First-principles data

crystal  symmetry  case  method  remark  result
C2H3ClCuN  Pnma  H vacancy, site 4c at 0.2 0.25 0.43  DFT-HSE06  The perfect crystal gains by a distortion that a defect or a carrier set off in another calculation, so it is probably unstable at 0 K, and these numbers are for the undistorted form  acceptor ionization energy (0/1−) 1.49 eV; (0/1−) charge transition level below the CBM 2.79 eV
Ca₄NiO₆  R3̄c  N-for-O substitution (N_O)  DFT-HSE06  -  (1+/0) charge transition level above the VBM 1.02 eV; donor ionization energy (1+/0) 2.02 eV; acceptor ionization energy (0/1−) 2.42 eV; (0/1−) charge transition level below the CBM 0.62 eV
GaSb-I  -  Be–vacancy complex (Be_Ga–V_Sb)  DFT-r2SCAN  -  (2+/0) charge transition level above the VBM -0.12 eV
InPS₄  I4̄  As-for-S substitution (As_S)  DFT-HSE06  -  (1+/0) charge transition level above the VBM 0.92 eV; donor ionization energy (1+/0) 2.58 eV; acceptor ionization energy (0/1−) 1.95 eV; (0/1−) charge transition level below the CBM 1.55 eV
Cd₃SiO₅  P4/nmm  H interstitial (Hᵢ)  DD-RSH-CAM  -  (1+/0) charge transition level above the VBM 3.71 eV; donor ionization energy (1+/0) 0.02 eV
ScSiSe₃  R3̄  P-for-Se substitution (P_Se)  DFT-HSE06  -  (1+/0) charge transition level above the VBM 0.98 eV; donor ionization energy (1+/0) 1.05 eV; acceptor ionization energy (0/1−) 1.05 eV; (0/1−) charge transition level below the CBM 0.98 eV
B3 AlAs  -  Al-site vacancy (V_Al)  r2SCAN with HSE06 band edges  -  (2−/3−) charge transition level above the VBM 1.64 eV; (2−/3−) charge transition level below the CBM 0.46 eV
RhSnS  P21/c  Rh vacancy  r2SCAN with HSE06 band edges  further charges may be stable  (1+/0) charge transition level above the VBM 0.26 eV; donor ionization energy (1+/0) 0.29 eV